First-principles data

| Compound | Symmetry | Theory | Result |
|---|---|---|---|
| Rh₆FeTi | #123 | r2SCAN meta-GGA | states at the Fermi level 0.75 per eV per atom |
| CuPdLaGe₂ | #129 | r2SCAN meta-GGA | absorption of a small sphere in water (400 to 700 nm) 19 μm²/μm³; absorption of a small sphere in water (700 to 1350 nm) 8.1 μm²/μm³ |